Q: What does vdW-DF2 give for AlB2-type magnesium diboride (P6/mmm, #191)?
A: The volume of the unit cell is 29.25 Å³ and the number of formula units Z is 1.

Task: estimate the r²SCAN+rVV10 result for CaCd2Sb2 (P-3m1).
Answer: unit cell volume (Z = 1) 142.1 Å³ and volume per atom 28.41 Å³

Q: What does PET-OMat-S (machine-learned potential) give for Ga2Al5As5Bi2 (R3m, #160)?
A: The conventional cell volume (hexagonal axes) is 1095 Å³ and the number of formula units Z is 3.

Q: What does HSE give for Ta3B2 (P4/mbm, #127)?
A: The unit cell volume (10 atoms) is 125.5 Å³ and the volume per atom is 12.55 Å³.

Q: What does r²SCAN+rVV10 give for Li5NSe (P-6m2)?
A: The volume of the conventional unit cell (Z = 1) is 85.12 Å³.

Task: estimate the r²SCAN+rVV10 result for CdSn2I4Br2 (C2/m, #12).
Answer: unit cell volume 668.5 Å³ and number of atoms in the cell 18

Task: estimate the r²SCAN result for MgCd5Se6 (P3m1).
Answer: unit cell volume (12 atoms) 341.3 Å³ and volume per atom 28.44 Å³

Task: estimate the MACE-MPA-0 (machine-learned potential) result for dihafnium nitride (P42/mnm, #136).
Answer: unit-cell volume 93.02 Å³ and number of atoms in the cell 6

Q: What does r²SCAN give for hexagonal close-packed barium?
A: The unit cell volume (2 atoms) is 131.3 Å³.

Q: What does optB88-vdW give for SrAu3Zn2 (P6/mmm)?
A: The cell volume V (Z = 1) is 122.6 Å³.

Q: What does GGA-PBE give for Pb2ZrTiO6 (Pmm2)?
A: The unit-cell volume is 143.4 Å³, the number of atoms in the cell is 10 and the volume per atom is 14.34 Å³.

Task: estimate the HSE result for Rh3NiAl6 (Amm2, #38).
Answer: conventional cell volume (Z = 2) 267.9 Å³

Task: estimate the HSE result for In6C3N2 (R-3m, #166).
Answer: cell volume (hexagonal axes) 543.3 Å³ and number of formula units Z 3

Q: What does PET-OMAD-S (machine-learned potential) give for CsBi2 (Fd-3m, #227)?
A: The unit cell volume (24 atoms) is 889.4 Å³.

Q: What does r²SCAN+rVV10 give for WAl3 (P4/mmm, #123)?
A: The cell volume V (Z = 1) is 61.57 Å³ and the volume per atom is 15.39 Å³.

Task: estimate the LDA result for Ru (Im-3m).
Answer: unit cell volume 27.07 Å³ and number of atoms in the cell 2

Task: estimate the PW91 result for Ba3ZrHf2O9 (P-3m1, #164).
Answer: conventional cell volume (15 atoms) 224.1 Å³

Q: What does vdW-DF-cx give for InGeSe (R-3m, #166)?
A: The volume of the conventional unit cell (hexagonal axes, 18 atoms) is 490.5 Å³ and the volume per atom is 27.25 Å³.

Q: What does GGA-PBEsol give for cadmium phosphide (Pn-3m, #224)?
A: The cell volume V is 230.5 Å³, the number of formula units Z is 2 and the volume per atom is 23.05 Å³.

Q: What does GGA-PBE give for B11 TiAg (P4/nmm)?
A: The unit cell volume is 69.82 Å³ and the number of formula units Z is 2.

Q: What does r²SCAN give for B4Si4Ge4AsP3 (P-4, #81)?
A: The unit cell volume is 259.5 Å³ and the number of atoms in the cell is 16.

Q: What does r²SCAN+rVV10 give for LiAcSb2Se (P4/nmm, #129)?
A: The conventional cell volume (10 atoms) is 266.3 Å³.

Q: What does PBE+D3 give for cobalt gallate (Imma, #74) (remark: D3 may have made this false)?
A: The unit cell volume (28 atoms) is 290.9 Å³.

Q: What does PET-OMat-S (machine-learned potential) give for ordered ZnS0.5Te0.5 (R3m, #160)?
A: The unit cell volume (hexagonal axes, 24 atoms) is 594.0 Å³.

Q: What does r²SCAN+rVV10 give for Tl4CuTe3 (I4/mcm, #140)?
A: The unit-cell volume is 916.5 Å³ and the number of formula units Z is 4.

Q: What does SevenNet-l3i5+D3(BJ) (machine-learned potential) give for Ag2CdGeSe4 (I-42m, #121)?
A: The unit-cell volume (Z = 2) is 419.3 Å³.

Q: What does HSE give for InAs (I4/m)?
A: The unit-cell volume is 375.3 Å³ and the number of formula units Z is 8.

Task: estimate the SevenNet-0 (machine-learned potential) result for YFeC2 (Cc, #9).
Answer: cell volume (Z = 4) 197.8 Å³

Q: What does PET-MAD-S 1.6 (machine-learned potential) give for Ag2SbGaTe4 (Ama2)?
A: The unit-cell volume (32 atoms) is 1084 Å³.

Q: What does r²SCAN+rVV10 give for PSnF7 (P-1, #2)?
A: The conventional cell volume is 218.9 Å³, the number of atoms in the cell is 18 and the volume per atom is 12.16 Å³.

Q: What does r²SCAN+rVV10 give for FrAuO2 (Cmcm, #63)?
A: The unit cell volume is 399.4 Å³ and the number of formula units Z is 4.

Q: What does r²SCAN give for CaIn2Ga2 (I4/mmm, #139)?
A: The unit-cell volume (Z = 2) is 237.1 Å³.